At the PET-OMat-S (machine-learned potential) level, triclinic In2AlGaS4 (space group P1, #1) shows a lowest Γ-point phonon frequency excluding acoustic modes (imaginary reported as negative) of 15.26 cm^-1.
At the r²SCAN level, CaZn2 (space group Imma) shows a G-modulus of 27.0 GPa, an E-modulus of 68.8 GPa, a transverse contraction ratio of 0.27, a ρ of 4.59 g/cm^3, a K of 50.0 GPa and a universal anisotropy factor A_U of 0.61.
According to GW (G0W0 from r²SCAN), Ga2S3 (space group I41md) has a computed bandgap of 4.29 eV. Experimentally, Ga2S3 (α, monoclinic, Cc) has an optical gap of 3.44 eV.
At the EAM (force field) level, Fe3Pt2Ni5 (space group P3m1) shows an average volume per atom of 11.7 Å^3/atom.
According to r²SCAN, tetragonal Ti4NbCo5 (space group P4/mmm, #123) has a ρ × λ (worst axis) of 22.8 ×10⁻¹⁶ Ω m² and a current spin polarisation P of 35 %.
According to r²SCAN, YNiAl (space group Pnma) has an average volume per atom of 18.0 Å^3/atom.
At the HSE06 level, a Si dopant on a Ti site (Si_Ti) in Sr0.2Ti0.2O0.6 glass (remark: this method missed its lab check; a learned potential made the glass) shows a trap level σ over sites (vertical transition +1 → 0, energies from E_v) of 0.21 eV.
According to r²SCAN+SOC, orthorhombic LiAlP4O12 (space group Pbcn, #60) has a spin-splitting energy ΔE (VB) of 0.00 meV, a valence-band spin-splitting strength α_v of 0.00 eV Å, a spin splitting of the conduction band of 0.00 meV and a spin-splitting coefficient α_CB of 0.00 eV Å.
According to HSE06, a Pb dopant on an In site (Pb_In) (site 1 of 2) in monoclinic Y3Sc3In2N8 (space group Pm, #6) (1 in 4) has a computed largest gap near E_F of 0.946 eV and a computed HOMO-LUMO energy gap ΔE_HL of 0.000 eV.
According to r²SCAN, tetragonal Sc4Bi2O (space group I4/mmm, #139) has a G-modulus of 39.5 GPa, an E-modulus of 102 GPa, a transverse contraction ratio of 0.29, a ρ of 6.90 g/cm^3, a K of 72.7 GPa and a universal anisotropy factor A_U of 1.3.
According to r²SCAN, Mg2RuSi2 (space group C2/m) has a reflectivity at 450 nm of 46 %, a reflectivity at 550 nm of 45 %, a reflectivity at 633 nm of 47 % and a reflectivity at 650 nm of 47 %.
According to HSE06, monoclinic Cs2PaNpS4 (space group P2/m, #10) has a computed bandgap of 0.00 eV.
At the HSE06+SOC level, CB electrons in tetragonal MgZnTe2 (space group P-4m2, #115) shows a maximum PF/τ at 300 K of 3.7 ×10¹⁰ W/(m K² s), a maximum PF/τ at 600 K of 14 ×10¹⁰ W/(m K² s) and a maximum PF/τ at 900 K of 34 ×10¹⁰ W/(m K² s).
At the r²SCAN+rVV10 level, orthorhombic ScSe2S (space group Cmcm, #63) shows a g(E_F) of 0.14 per eV per atom.
At the r²SCAN level, the (102) tetragonal Cu2BeSiSe4 surface (space group I-42m, #121) (terminated by Cu2BeSiSe4 over Cu2BeSiSe4) shows an outward displacement of the outermost Cu atoms relative to the slab centre of -0.52 Å, an outward displacement of the outermost Be atoms relative to the slab centre of -0.52 Å and an outward displacement of the outermost Si atoms relative to the slab centre of -0.85 Å.
At the r²SCAN+rVV10 level, tetragonal Ba2SnSbO6 (space group P4/mmm, #123) shows an average volume per atom of 14.6 Å^3/atom.
At the perturbation theory (r²SCAN) level, tetragonal MgHgZn2Se4 (space group I-42m, #121) shows an optical dielectric constant (AMSET input) of 6.5.
According to r²SCAN, tetragonal MgMnCu4In2 (space group P4/mmm, #123) has a modulus of the manganese nuclear quadrupole coupling e²Qq/h of 3.08 MHz, a max. NQR freq. (Mn) of 0.923 MHz, an electric field gradient V_zz at Cu of 0.66 ×10²¹ V/m², a quadrupole asymmetry parameter for copper of 0.65, a modulus of the copper nuclear quadrupole coupling e²Qq/h of 3.53 MHz and a max. NQR freq. (Cu) of 1.88 MHz.
According to r²SCAN, a Hf dopant on a Ga site (Hf_Ga) in chalcopyrite CGSe (space group I-42d, #122) (12.5% Hf) has a total spin magnetic moment of the cell of 0.926 μB and a largest local spin magnetic moment μ_spin of 0.451 μB.
According to r²SCAN shifted to the HSE06 gap, beta-NaSn has a computed absorption onset energy minus bandgap of 0.25 eV, an energy at which direct absorption first reaches 10 per micrometre of 1.28 eV, an α at 589 nm (direct transitions only) of 88 per μm and a limiting efficiency of a 0.5-micrometre-thick solar cell based on the direct absorption spectrum of 20.7 %.
According to r²SCAN+rVV10, monoclinic In8Bi3 (space group C2/m, #12) has a bare plasma frequency ω_pl of 6.77 eV, a Fermi velocity v_F (rms) of 10.3 ×10⁵ m/s, a bulk resistivity × electron mean free path of 11.8 ×10⁻¹⁶ Ω m², an ω_p,min of 6.60 eV, a maximum plasma frequency of 7.02 eV and a ρλ along the most favorable axis of 11.3 ×10⁻¹⁶ Ω m².
According to r²SCAN, Pt3Cu5 (space group Cmmm) (remark: metallic, and in good metals electrons carry most of the heat) has a K/G of 3.37, a longitudinal sound velocity v_L of 4.43 km s⁻¹, a speed of sound (transverse waves) of 2.04 km s⁻¹, a Debye-averaged speed of sound of 2.30 km s⁻¹, a θ_D of 291 K and a minimum phonon thermal conductivity of 0.86 W/m·K.
At the GGA-PBEsol level, CaYCo2Ga (space group Imm2) shows an average volume per atom of 17.8 Å^3/atom.
According to r²SCAN+rVV10 with HSE06 band edges, a Li dopant on a Mg site (Li_Mg) in orthorhombic MgCdTe2 (space group Pmn2_1, #31) (remark: further charges may be stable) has an ε(0/−) − E_v of 0.31 eV and an E_c − ε(0/−) of 2.04 eV.
At the r²SCAN+rVV10 level, Si0.5Ca0.27Al0.23O1.615 glass (remark: a learned potential made the glass) shows an average Born effective charge of Al of 2.64 e, an average Born effective charge of Ca of 2.35 e, an average Born effective charge of O of -1.73 e and an average Born effective charge of Si of 3.10 e.
At the r²SCAN level, monoclinic TaPd4Pt (space group C2/m, #12) shows a total DOS at the Fermi energy calculated with SOC of 0.71 per eV per atom.
At the r²SCAN level, tetragonal TiPd14In (space group P4/mmm, #123) shows a bare plasma frequency ω_pl of 3.96 eV, a Fermi velocity v_F (rms) of 3.17 ×10⁵ m/s, a bulk resistivity × electron mean free path of 12.0 ×10⁻¹⁶ Ω m², an ω_p,min of 3.51 eV, a maximum plasma frequency of 4.16 eV and a ρλ along the most favorable axis of 11.3 ×10⁻¹⁶ Ω m².
According to r²SCAN+rVV10, orthorhombic LaY2Sb3 (space group Immm, #71) has a formation energy per atom of -1.43 eV atom⁻¹.
At the r²SCAN level, CaNi4Ir (space group Cmmm) shows an imaginary dielectric function ε_2 (interband only) at 3 eV of 11 and an imaginary dielectric function ε_2 (interband only) at 5 eV of 5.3.
At the r²SCAN+rVV10 with HSE06 band edges level, a missing As atom (V_As) in cubic Al4Sb3As (space group P-43m, #215) (remark: further charges may be stable) shows an ε(3+/+) − E_v of 0.01 eV, an E_c − ε(3+/+) of 1.41 eV, an ε(+/−) − E_v of 0.69 eV and an E_c − ε(+/−) of 0.73 eV.
At the r²SCAN level, MgRhCuGa (space group F-43m) shows a Rh 4d PDOS at E_F (states/eV/Rh atom) of 0.69, a Cu 3d PDOS at E_F (states/eV/Cu atom) of 0.12, a Ga 4s PDOS at E_F (states/eV/Ga atom) of 0.068 and a Ga 4p PDOS at E_F (states/eV/Ga atom) of 0.50.
According to HSE06, cubic tetrafluorogermane (space group I-43m, #217) has a computed bandgap of 8.07 eV.